| formula | space group | theory | unit cell volume [Å³] | number of formula units Z |
|---|---|---|---|---|
| Ag₃In | I4/mmm | MS-PBEl | 145.4 | 2 |